Simulation summary

Sr$_{4}$MnF$_{10}$ (I4/m) by r²SCAN+U -> effective mass of electrons 0.56 m₀